Simulation summary

With HSE06, we obtain for a P atom occupying a Si lattice site paired with a Si vacancy in zirconium silicate in I4_1/amd, #141 (remark: P_Si–v_Si(+1) can rearrange into a lower defect; the host may rearrange around P_Si–v_Si(+1); P_Si–v_Si can rearrange into a lower defect) a transition level above valence band (+1/0) of 1.90 eV and a transition level below conduction band (+1/0) of 4.55 eV.
Calculations on a Li atom occupying a Sr lattice site in Ba4SrO5 in I4/m, #87 with DD-RSH-CAM yield a transition level above valence band (+1/-1) of 1.59 eV and a transition level below conduction band (+1/-1) of 3.21 eV.
With r2SCAN+rVV10 with HSE06 band edges, we obtain for a P vacancy in In7GaP8 in F-43m, #216 (site 16e at 0.88 0.88 0.88) a transition level above valence band (+1/0) of 0.98 eV, a transition level below conduction band (+1/0) of 0.42 eV, a transition level above valence band (0/-1) of 1.03 eV and a transition level below conduction band (0/-1) of 0.38 eV.
With HSE06, we obtain for a Li atom occupying a Mg lattice site in MgCdSn2As4 in I-4, #82 a transition level above valence band (0/-1) of 0.02 eV and a transition level below conduction band (0/-1) of 0.82 eV.
Calculations on a Sb atom occupying a Sn lattice site in MgZnSn2As4 in I-4, #82 (site 2b at 0 0 0.5) with r2SCAN+rVV10 with HSE06 band edges yield a transition level above valence band (+1/0) of 0.97 eV and a transition level below conduction band (+1/0) of 0.01 eV.
Calculations on Ti on Ta's site in BaTa2O6 in P-31m with r2SCAN with HSE06 band edges (remark: further charges may be stable) yield a transition level above valence band (-1/-2) of 5.39 eV and a transition level below conduction band (-1/-2) of 0.54 eV.
With DD-RSH-CAM, we obtain for a P atom occupying a Si lattice site in Zn2Si2SbAs3 in C2, #5 a transition level above valence band (+1/0) of 1.12 eV, a transition level below conduction band (+1/0) of 0.28 eV and a transition level above valence band (0/-1) of 1.37 eV.
With r2SCAN with HSE06 band edges, we obtain for a Ga vacancy in InGaO3 in R-3, #148 a transition level above valence band (-2/-3) of 2.40 eV and a transition level below conduction band (-2/-3) of 1.02 eV.
Calculations on a Co atom occupying an Au lattice site in Au2(SeO3)2(SeO4) in Cmc2_1, #36 with HSE06 (remark: further charges may be stable) yield a transition level above valence band (0/-1) of 1.97 eV and a transition level below conduction band (0/-1) of 0.70 eV.
Calculations on In on Cd's site in CsRb2CdH5 in I4/mcm with HSE06 (remark: further charges may be stable) yield a transition level above valence band (+1/-1) of 2.85 eV and a transition level below conduction band (+1/-1) of 0.93 eV.
Calculations on As on C's site next to interstitial C in C in Fd-3m with HSE06 yield a transition level above valence band (+2/+1) of 0.06 eV, a transition level below conduction band (+2/+1) of 5.24 eV, a transition level above valence band (+1/0) of 1.34 eV, a transition level below conduction band (+1/0) of 3.96 eV, a transition level above valence band (0/-1) of 4.25 eV and a transition level below conduction band (0/-1) of 1.05 eV.
With r2SCAN with HSE06 band edges, we obtain for an As-on-Al antisite defect in Ca3Al2As4 in C2/c, #15 (remark: further charges may be stable) a transition level above valence band (+2/+1) of 0.06 eV, a transition level below conduction band (+2/+1) of 1.67 eV, a transition level above valence band (+1/0) of 0.27 eV, a transition level below conduction band (+1/0) of 1.46 eV, a transition level above valence band (0/-2) of 1.08 eV and a transition level below conduction band (0/-2) of 0.65 eV.
Calculations on a vanadium atom occupying a Bi lattice site in orthorhombic bismuth selenide (site 4c at 0.34 0.25 0.96) with HSE06 yield a transition level above valence band (+1/0) of 0.32 eV, a transition level below conduction band (+1/0) of 1.21 eV, a transition level above valence band (0/-1) of 0.84 eV and a transition level below conduction band (0/-1) of 0.69 eV.
With DD-RSH-CAM, we obtain for the Nb self-interstitial in monoclinic wolframite scandium niobate (remark: further charges may be stable) a transition level above valence band (+5/+3) of 3.40 eV, a transition level below conduction band (+5/+3) of 2.90 eV, a transition level above valence band (+3/+2) of 3.96 eV, a transition level below conduction band (+3/+2) of 2.35 eV, a transition level above valence band (+2/+1) of 4.14 eV and a transition level below conduction band (+2/+1) of 2.17 eV.
With HSE06, we obtain for a Ga atom occupying a Sn lattice site paired with a Ta atom occupying a Sn lattice site in rutile tin dioxide in P4_2/mnm, #136 a transition level above valence band (+1/0) of 0.34 eV and a transition level below conduction band (+1/0) of 2.50 eV.
Calculations on Mg vacancy in MgGa2SiN4 in I-42m with r2SCAN with HSE06 band edges (remark: further charges may be stable) yield a transition level above valence band (+1/0) of 1.05 eV, a transition level below conduction band (+1/0) of 3.14 eV, a transition level above valence band (-1/-2) of 2.08 eV and a transition level below conduction band (-1/-2) of 2.12 eV.
Calculations on Mn on Zr's site in amorphous Zr2Al2O7 (mean over sites) with r2SCAN (remark: the same calculation in HSE06 failed its lab check; a learned potential made the glass) yield a transition level above valence band (+1/0) of 0.15 eV, a transition level above valence band (0/-1) of 1.27 eV, a transition level above valence band (-1/-2) of 2.51 eV and a transition level above valence band (+1/-1) of 0.71 eV.
With r2SCAN with HSE06 band edges, we obtain for N vacancy in Na2Li(NH2)3 in P42/m (site 8k at 0.2 0.72 0.34) (remark: further charges may be stable) a transition level above valence band (+1/0) of 3.96 eV and a transition level below conduction band (+1/0) of 0.03 eV.
With HSE06, we obtain for the Ag self-interstitial in chalcopyrite silver gallium selenide a transition level above valence band (+1/0) of 1.42 eV and a transition level below conduction band (+1/0) of 0.01 eV.
With r2SCAN with HSE06 band edges, we obtain for a Sn atom occupying a Sb lattice site in TbPtSb in F-43m, #216 (remark: 4f levels left out) a transition level above valence band (0/-1) of 0.01 eV and a transition level below conduction band (0/-1) of 0.80 eV.
With DD-RSH-CAM, we obtain for S vacancy in Mg4P6N12S in I-43m (remark: further charges may be stable) a transition level above valence band (+2/+1) of 3.23 eV, a transition level below conduction band (+2/+1) of 4.33 eV, a transition level above valence band (+1/0) of 3.77 eV, a transition level below conduction band (+1/0) of 3.79 eV, a transition level above valence band (0/-1) of 6.37 eV and a transition level below conduction band (0/-1) of 1.19 eV.
Calculations on O vacancy in Ag2CdO4 in I41/a with DD-RSH-CAM yield a transition level above valence band (+2/+1) of 0.42 eV, a transition level below conduction band (+2/+1) of 2.16 eV, a transition level above valence band (+1/0) of 1.52 eV, a transition level below conduction band (+1/0) of 1.06 eV, a transition level above valence band (0/-1) of 1.88 eV and a transition level below conduction band (0/-1) of 0.70 eV.
With DD-RSH-CAM, we obtain for a Nb atom occupying a Zr lattice site in Zr3GeO8 in I-42m, #121 (site 2a at 0 0 0) a transition level above valence band (+1/0) of 3.60 eV, a transition level below conduction band (+1/0) of 3.14 eV, a transition level above valence band (0/-1) of 5.29 eV and a transition level below conduction band (0/-1) of 1.45 eV.
With r2SCAN with HSE06 band edges, we obtain for interstitial Mg in SrMgSi in Pnma (remark: further charges may be stable) a transition level above valence band (+2/+1) of 0.32 eV, a transition level below conduction band (+2/+1) of 0.03 eV, a transition level above valence band (+1/0) of 0.35 eV and a transition level below conduction band (+1/0) of 0.01 eV.
With r2SCAN with HSE06 band edges, we obtain for interstitial O in Ba7Zr(BO3)6 in R-3 (remark: further charges may be stable) a transition level above valence band (+1/0) of 0.81 eV and a transition level below conduction band (+1/0) of 4.93 eV.
Calculations on Ga on As's site next to Mg on Ga's site in zinc-blende GaAs in F-43m with HSE06 yield a transition level above valence band (+3/0) of 0.02 eV, a transition level below conduction band (+3/0) of 1.33 eV, a transition level above valence band (0/-1) of 0.26 eV, a transition level below conduction band (0/-1) of 1.08 eV, a transition level above valence band (-1/-2) of 1.29 eV and a transition level below conduction band (-1/-2) of 0.05 eV.
Calculations on a Rb vacancy in Cs2RbGe2Br7 in C2/m, #12 with DD-RSH-CAM yield a transition level above valence band (0/-1) of 0.00 eV and a transition level below conduction band (0/-1) of 2.35 eV.
With HSE06, we obtain for a Cl atom occupying an O lattice site in C18H32CdN6O8 in C2, #5 (site 4c at 0.07 0.29 0.31) a transition level above valence band (+1/0) of 3.26 eV, a transition level below conduction band (+1/0) of 3.02 eV, a transition level above valence band (0/-1) of 4.49 eV and a transition level below conduction band (0/-1) of 1.79 eV.
Calculations on the Sr self-interstitial in SrMg2Sb2 in P-3m1, #164 with r2SCAN+rVV10 with HSE06 band edges (remark: further charges may be stable) yield a transition level above valence band (+2/+1) of 1.41 eV, a transition level below conduction band (+2/+1) of 0.09 eV, a transition level above valence band (+1/0) of 1.48 eV and a transition level below conduction band (+1/0) of 0.02 eV.
With HSE06, we obtain for a B atom occupying a Si lattice site paired with an O atom occupying a C lattice site in 4H-silicon carbide a transition level above valence band (+1/0) of 2.87 eV and a transition level below conduction band (+1/0) of 0.27 eV.
Calculations on the Si self-interstitial in strontium metasilicate in Pm-3m, #221 with r2SCAN with HSE06 band edges (remark: further charges may be stable) yield a transition level above valence band (+4/+2) of 1.70 eV, a transition level below conduction band (+4/+2) of 3.01 eV, a transition level above valence band (+2/+1) of 4.67 eV, a transition level below conduction band (+2/+1) of 0.04 eV, a transition level above valence band (+1/0) of 4.70 eV and a transition level below conduction band (+1/0) of 0.01 eV.
With HSE06, we obtain for interstitial H in HgZnSe2 in I-42d a transition level above valence band (+1/0) of 1.00 eV and a transition level below conduction band (+1/0) of 0.00 eV.